DFT results

- Al2 Nb1 Pt3 (space group P4/mmm): r²SCAN conventional cell volume (Z = 1) 89.52 Å³, volume per atom 14.92 Å³
- Al1 Ga1 Hg2 O4 (space group P-3m1): PBE conventional cell volume 105.4 Å³, number of atoms in the cell 8, volume per atom 13.17 Å³
- GdC2 (space group I4/mmm): r²SCAN conventional cell volume 87.72 Å³, number of formula units Z 2, volume per atom 14.62 Å³
- F1 Li5 O4 V1 (space group Cm): PBE+U volume of the unit cell 207.0 Å³, number of formula units Z 2
- Ag1 In5 (space group Cmmm): r²SCAN unit cell volume 291.5 Å³, number of atoms in the cell 12, volume per atom 24.29 Å³
- ScCoNi2B2 (space group Cccm): vdW-DF-cx conventional cell volume 244.3 Å³, number of formula units Z 4, volume per atom 10.18 Å³
- Cl1 Cs2 F3 Pd1 (space group Amm2): LC-ωPBE unit-cell volume 381.8 Å³, number of formula units Z 2
- α-cadmium sulphate: r²SCAN volume of the unit cell (12 atoms) 146.9 Å³
- Ag4 Ca1 Y1 (space group Cmmm): r²SCAN cell volume (Z = 2) 257.3 Å³
- Ag1 Cu2 O12 Sr2 V3 (space group C2/c): r2SCAN+U unit cell volume 2046 Å³, number of formula units Z 8
- Hg3 Se1 Te3 Zn1 (space group Pm): LDA unit cell volume 238.5 Å³, number of formula units Z 1, volume per atom 29.82 Å³
- Ni1 O3 Sr2 (space group Immm): r²SCAN conventional cell volume 168.9 Å³, number of atoms in the cell 12
- wurtzite cadmium sulphide: PBE unit-cell volume (4 atoms) 103.7 Å³
- Co3PtSi4 (space group R3): GFN1-xTB (tight binding) unit-cell volume (hexagonal axes, 24 atoms) 301.7 Å³
- potassium manganese chloride (KMnCl3) (space group P2_1/m): PBEsol (remark: not the ground state) unit cell volume (Z = 2) 303.5 Å³
- Pt1 Si2 Ti1 (space group P4/mmm): BLYP cell volume (4 atoms) 60.82 Å³, volume per atom 15.21 Å³
- K2LiVO4 (space group C2/m): r²SCAN volume of the conventional unit cell 480.6 Å³, number of formula units Z 4
- Cd1 Mg1 S1 Se1 (space group Pmm2): PBEsol cell volume 101.3 Å³, number of atoms in the cell 4, volume per atom 25.33 Å³
- Bi4 Ge1 Se8 Sn1 (space group C2/m): LDA unit cell volume (28 atoms) 732.6 Å³
- Ta3VO10 (space group Pm): PET-OMat-S (machine-learned potential) volume of the unit cell (14 atoms) 192.4 Å³, volume per atom 13.75 Å³
- VNbCSi (space group R3m): PBE conventional cell volume (hexagonal axes, Z = 3) 155.9 Å³
- As3 S1 Sc4 (space group Cmmm): PBEsol unit cell volume (16 atoms) 306.2 Å³
- C2H9GeNO (space group Pnma): r2SCAN+rVV10 unit cell volume (56 atoms) 519.7 Å³
- Cr7 O48 Rh1 Sb8 Sr16 (space group I4/m): r2SCAN+U volume of the unit cell 1965 Å³, number of atoms in the cell 160